First-principles data

Within r²SCAN+rVV10 with HSE06 band edges, V on Sc's site in BiScTe3 [R3m] (in the growth that favours it most) is found to have a defect formation energy at mid-gap of 0.19 eV.